DFT results

* SrTiF6 in R-3: r²SCAN unit cell volume (hexagonal axes, 24 atoms) 303.6 Å³
* zinc-blende SiGe in F-43m: PBEsol unit cell volume 170.0 Å³, number of atoms in the cell 8, volume per atom 21.25 Å³
* Li3CoC4 in Immm: HSE06 unit cell volume (Z = 2) 161.1 Å³
* YScGaAl in F-43m: r²SCAN unit cell volume (Z = 4) 336.3 Å³
* Mg2MoPd9 in P4/mmm, tetragonal: r²SCAN unit cell volume 181.0 Å³, number of atoms in the cell 12
* anti-La2O3-type magnesium nitride: HSE06 unit cell volume (5 atoms) 56.91 Å³
* TaWCN in P-6m2, hexagonal: r²SCAN unit cell volume (Z = 2) 85.44 Å³
* Rb2TlTaS4 in I-4, tetragonal: r²SCAN+rVV10 unit cell volume (16 atoms) 533.4 Å³
* C38-type manganese aluminum germanide: PBE unit cell volume 89.52 Å³, number of formula units Z 2, volume per atom 14.92 Å³
* In4GaP2Sb3 in R3m, rhombohedral: PET-OMAD-S (machine-learned potential) unit cell volume (hexagonal axes) 884.4 Å³, number of atoms in the cell 30
* TlSb(CO3)2 in C2/c, monoclinic: r²SCAN+rVV10 unit cell volume (Z = 4) 576.4 Å³
* MgYAu2Zn2 in P-3m1: r²SCAN unit cell volume (Z = 1) 113.5 Å³
* thortveitite-type magnesium pyroarsenate: LAK unit cell volume 263.0 Å³, number of atoms in the cell 22
* Sr2AuAs2 in C2/m, monoclinic: r²SCAN+rVV10 unit cell volume (20 atoms) 524.4 Å³, volume per atom 26.22 Å³
* AgSe2NbO7 in Cmcm, orthorhombic: r²SCAN+D3(BJ) unit cell volume 605.3 Å³, number of atoms in the cell 44
* TiPd in P4/nmm, tetragonal: PET-MAD-S 1.6 (machine-learned potential) unit cell volume (4 atoms) 62.93 Å³, volume per atom 15.73 Å³
* Ru3Pd3Al4Ga2 in C2/m, monoclinic: PBEsol unit cell volume 328.0 Å³, number of atoms in the cell 24
* Tl2U2O7 in Imma, orthorhombic: r²SCAN unit cell volume 774.8 Å³, number of atoms in the cell 44
* 1T-palladium diselenide: vdW-DF2 unit cell volume (Z = 1) 71.97 Å³
* WRuAl2 in Amm2, orthorhombic: PET-OMat-S (machine-learned potential) unit cell volume 236.9 Å³, number of atoms in the cell 16, volume per atom 14.81 Å³
* rock-salt SnTe in Fm-3m: PBE unit cell volume (Z = 4) 268.1 Å³
* CaBi2 in Cmcm, orthorhombic: r²SCAN+rVV10 unit cell volume 367.0 Å³, number of formula units Z 4
* LiBaPO4 in P31c: r²SCAN unit cell volume (14 atoms) 197.1 Å³
* Sb4Te in P-3m1, trigonal: r²SCAN+D4 unit cell volume 472.7 Å³, number of atoms in the cell 15
* C3H9ISn in P2_1/m, monoclinic: r²SCAN+D3(BJ) (remark: doubtful) unit cell volume 378.8 Å³, number of formula units Z 2
* TiTaRuAl5 in P4/mmm: TPSS unit cell volume (8 atoms) 122.3 Å³
* Ba2Ag4InSi3 in P-4m2, tetragonal: PBEsol unit cell volume 221.6 Å³, number of atoms in the cell 10
* Pb2SnSeTe2 in P3m1: PET-MAD-S 1.6 (machine-learned potential) unit cell volume (6 atoms) 195.0 Å³
* MgGeSi2P4 in I-4, tetragonal: PET-OMat-S (machine-learned potential) unit cell volume (16 atoms) 335.3 Å³
* La2NiZnB in P4/mmm, tetragonal: PET-OMat-S (machine-learned potential) unit cell volume (5 atoms) 112.0 Å³
* MoVN2 in P4/mmm, tetragonal: SevenNet-l3i5 (machine-learned potential) unit cell volume 38.04 Å³, number of atoms in the cell 4
* ZrIn3 in I4/mmm, tetragonal: r²SCAN unit cell volume 179.1 Å³, number of atoms in the cell 8